GGA-PBE run on V₂CrO₆ in P4₂/mnm finished: mean atomic volume = 9.9 Å³/atom
r²SCAN run on Ga₃ScO₆ in R3 finished: hole effective mass in the heaviest direction = 3.39 m_0, energy separation between the highest and second-highest valence bands at the VBM k-point = 0.20 eV, minimum energy separation to the next conduction band for states near the CBM = 1.77 eV, minimum VB1–VB2 splitting over states near the VBM = 0.03 eV, energy separation between the CBM and the opposite-spin conduction band edge = 0.00 eV, absolute VBM offset between spin channels = 0.00 eV
GGA-PBE run on NiZrGe in P6₃mc finished: D_calc = 7.37 g/cm^3, energy of cohesion = 5.66 eV atom⁻¹, density of states at the Fermi level = 0.03 per eV per atom
r²SCAN run on ZnCdS₂ in I-42d, spin-paired calculation finished: calculated electronic band gap = 1.98 eV
PET-MAD-S 1.6 (machine-learned potential) run on CsCl-type RuZr, -3% biaxial strain parallel to (001) finished: lowest ω_opt(Γ) (< 0 if imaginary) = 187.6 1/cm
r2SCAN+D4 run on WO₅Te in P-1 finished: calculated electronic band gap = 3.40 eV
r²SCAN run on Al₃AgCo in P3m1 finished: lowest ω_opt(Γ) (< 0 if imaginary) = 147.8 1/cm
PBE+D3(BJ) run on Sn₂TiZrSe₈ in P2/m, two-dimensional (2D) nanosheet, N = 2 layers finished: cleaving energy = 0.42 J/m2
GGA-PBEsol run on Ti₂PbBa₃O₉ in P4mm, at p = 15 GPa finished: calculated electronic band gap = 1.00 eV
r2SCAN+rVV10 run on NaSbS₂ in Fdd2 finished: D_calc = 3.74 g/cm^3, energy of cohesion = 3.32 eV atom⁻¹; vs experiment: NaSbS2 (β, NaCl type, high-temperature modification, Fm-3m): density = 3.6 g/cm³ (X-ray density)
PET-OMAD-S (machine-learned potential) run on NaSbTe₂ in R-3m (remark: without LO-TO splitting) finished: ω_max(Γ) = 164 1/cm
r²SCAN run on Pb₂Sb₂O₇ in Ima2 finished: formation energy = -1.50 eV atom⁻¹
r2SCAN+U+rVV10 run on TiMnLiBr₆ in P312 (remark: the magnetic order is undecided) finished: largest atom-resolved magnetic moment = 4.55 μB, Js = 0.00 T, energy of the lowest non-ferromagnetic order relative to the ferromagnetic state = 0.0 meV per magnetic atom
r²SCAN run on TaGaSr₂O₆ in I4/m finished: formation energy = -3.05 eV atom⁻¹
r2SCAN+rVV10, from the optical spectrum run on ZnCdLi₂ in F-43m finished: ħω_p (Drude) = 7.81 eV
r²SCAN run on TaLiS₃ in C2/m finished: mean atomic volume = 17.6 Å³/atom
r2SCAN+rVV10 run on Sn₃AgSbTe₅ in R3m finished: formation energy = -0.20 eV atom⁻¹
GGA-PBEsol run on TiSi₂C₃ in I-4m2, +3% biaxial strain parallel to (001) finished: ε⊥ (normal to the (001) plane) = -2.706 %
AM05 run on GaIn₄As₂Sb₃ in Cm, Zn_In (site 3 of 4), on 1 of 12 sublattice sites (remark: doubtful: it includes the strain energy of another functional's geometry) finished: substitution energy E_sub = 0.35 eV
PBE0 run on Zr₂BaF₁₀ in P2₁/c finished: net magnetization = 0.00 μB per atom
r²SCAN run on Hf₃Te₂ in I4/mmm finished: net magnetization = 0.00 μB per atom
r²SCAN run on Al₂Pd₃La in P6mm finished: formation energy = -0.91 eV atom⁻¹
r2SCAN+D4 run on Zn₂SiSb₂I₂ in P-4m2 finished: net magnetization = 0.00 μB per atom
PET-OMAD-S (machine-learned potential) run on ZnMgO₂ in R-3m, -1.5% biaxial strain parallel to (11-20) finished: mean atomic volume = 9.4 Å³/atom